- Nb4RuTa4 [C2/m, monoclinic], (110) surface plane: r²SCAN workfunction 3.78 eV
- InScY14 [P4/mmm, tetragonal], (100) surface plane, terminated by Y2.5In0.5 (out of Y3In), with 4 Y beneath: r²SCAN workfunction 3.07 eV
- Co6Nb5Ta2 [R-3m, rhombohedral], (10-11) surface plane, 4.2 Å slab: PBEsol workfunction 4.22 eV
- tetragonal GeP [I4mm, tetragonal], (100) surface plane, GeP-terminated, with GeP beneath: r²SCAN workfunction 4.87 eV
- CdCu2GeSSe3 [Cm, monoclinic], (010) surface plane, terminated by a half layer of CuSe, with CdGeSeS beneath: r²SCAN workfunction 5.52 eV
- Mo4Sc3 [R-3m, rhombohedral], (01-12) surface plane: r²SCAN workfunction 3.17 eV
- MgZn2 [C2/c, monoclinic], (001) surface plane, 12.1 Å slab: r²SCAN workfunction 3.80 eV
- NpPt3 [P63/mmc, hexagonal], (10-12) surface plane: PBEsol workfunction 4.16 eV
- Zr3Ge [P42/n], (100) surface, ending in Zr over Ge and Zr: r²SCAN workfunction 3.49 eV
- As2S2Se, Pb substitutional on As (Pb_As) (site 2 of 2) in a sheet, 1-in-8 replacement: PBEsol (remark: doubtful) workfunction 5.67 eV
- Al3BTa5 [P63/mcm, hexagonal], (0001) surface plane: r²SCAN workfunction 3.84 eV
- BaGa3Pt [I4mm, tetragonal], (101) surface plane, Ba-terminated, with Ga and Pt beneath: r²SCAN workfunction 1.87 eV
- HfPtZn [Cmcm], (010) surface: PBEsol workfunction 4.43 eV
- Ru4Sb12Sr [Im-3, cubic], (211) surface plane, Sb-terminated, with Sb and SrRu2 beneath: r²SCAN workfunction 4.19 eV
- L12 TiZn3 [Pm-3m], (100) surface, ending in 2 Zn over TiZn: r²SCAN workfunction 3.66 eV
- In2ScZr [P4/mmm, tetragonal], (100) surface plane, terminated by a half layer of In, with ScZr beneath: r²SCAN workfunction 4.15 eV
- PW3 [P4/nmm, tetragonal], (001) surface plane: r²SCAN workfunction 4.75 eV
- GdGe2Ru2 [I4/mmm, tetragonal], (001) surface plane, Gd-terminated, with Ge beneath: r²SCAN workfunction 2.46 eV
- Ir6O19Sr4 [I23, cubic], (110) surface plane, terminated by Sr0.5O2 (out of SrO2), with Ir beneath: r²SCAN workfunction 4.90 eV
- CsCl-type RuZr, (100) surface plane, terminated by a half layer of Ru, with Zr beneath: r²SCAN workfunction 3.34 eV
- O12Sr3Ta4 [Im-3, cubic], (310) surface plane, SrTa2O2-terminated, with 2 O beneath: r²SCAN workfunction 2.56 eV
- CoRuTa [P63/mmc, hexagonal], (10-10) surface plane, 10.9 Å slab: PBEsol workfunction 4.12 eV
- CaSi2 [I41/amd], (001) surface, ending in half a plane of Si over Ca: r²SCAN workfunction 4.29 eV
- Mo10Ta [C2/m, monoclinic], (110) surface plane, 4.1 Å slab: rev-vdW-DF2 workfunction 3.70 eV